| Crystal | Space group | Case | Theory | Formation energy for EF in the middle of the band gap [eV] |
|---|---|---|---|---|
| Au3ScO6 | P-1 | N on O's site, site 2i at 0.32 0.65 0.67, in equilibrium with the phases into which the crystal would decompose | r2SCAN with HSE06 band edges | 3.87 |